DFT results

perovskite sodium antimonate (Pnma) was studied in r²SCAN, where its density equals 5.67 g/cc, its energy above the convex hull of competing phases equals 49 meV/atom and its energy of cohesion equals 4.17 eV per atom. In experiments on NaSbO3 (brizziite, R-3), the density is 4.82 g/cm³ (specific gravity).
amorphous W$_{7}$Si$_{2}$P was studied in r²SCAN (remark: a learned potential made the glass), where its density equals 15.031 g/cc, its average coordination number Z equals 11.877, its average bond length equals 2.780 angstrom and its ΔE$_{form}$ equals 0.122 eV per atom.
Within r2SCAN+rVV10, amorphous silicon germanium aluminum oxide (Ge/(Si+Ge+Al) = 0.24, Al/(Si+Ge+Al) = 0.17) (remark: a learned potential made the glass) is found to have a density of 2.688 g/cc, a modulus of elasticity in tension of 64.742 GPa, an avg. CN of cations of 4.034, an average bond length of 1.676 angstrom and a ΔE$_{form}$ of -2.665 eV per atom.
Within r2SCAN+rVV10, ScIn$_{3}$S$_{6}$ (C2/m) (no spin) is found to have a density of 4.13 g/cc and an energy of cohesion of 4.19 eV per atom.
Mn$_{3}$As$_{4}$ (C2/m) was studied in r²SCAN, where its density equals 6.09 g/cc, its energy above the convex hull of competing phases equals 66 meV/atom, its energy of cohesion equals 3.34 eV per atom and its N(E$_{F}$) equals 0.28 per eV per atom.
TaTiV$_{3}$W (R3m) was studied in r²SCAN, where its density equals 10.20 g/cc, its avg. NN distance r$_{NN}$ equals 2.676 angstrom, its avg. distance from Ta to its 16 NNs equals 3.005 angstrom and its avg. distance from Ti to its 16 NNs equals 3.005 angstrom.
Within r²SCAN, AgHg$_{2}$InS$_{4}$ (Pmn2$_{1}$) is found to have a density of 6.16 g/cc, an energy above the convex hull of competing phases of 18 meV/atom and an energy of cohesion of 2.64 eV per atom.
Within HSE, BeHgSiGeAs$_{4}$ (P2) (2 + 2 superlattice) is found to have a density of 5.808 g/cc, an avg. NN distance r$_{NN}$ of 2.359 angstrom, a cell length a of 5.615 angstrom, a lattice constant b of 11.06 angstrom, a lattice parameter c of 5.615 angstrom and an angle β between the conventional lattice vectors a and c of 90.00 degrees.
Na$_{2}$MgZrTe$_{4}$ (P2/m) was studied in r²SCAN, where its density equals 4.790 g/cc, its avg. NN distance r$_{NN}$ equals 2.999 angstrom, its cell length a equals 7.391 angstrom, its lattice constant b equals 4.233 angstrom, its lattice parameter c equals 7.837 angstrom and its angle β between the conventional lattice vectors a and c equals 108.2 degrees.
Fe2Au5As3 (Pmn21) was studied in r2SCAN+rVV10, where its density equals 13.56 g/cc, its energy above the convex hull of competing phases equals 53 meV/atom, its energy of cohesion equals 3.83 eV per atom and its N(E$_{F}$) equals 0.25 per eV per atom.
Within r²SCAN, LaRh6SiAs3 (P-6m2) is found to have a density of 9.78 g/cc, an energy above the convex hull of competing phases of -22 meV/atom, an energy of cohesion of 5.39 eV per atom and a N(E$_{F}$) of 0.48 per eV per atom.
NiW$_{2}$O$_{7}$ (P1) was studied in r2SCAN+U+rVV10, where its density equals 8.01 g/cc and its energy above the convex hull of competing phases equals 182 meV/atom.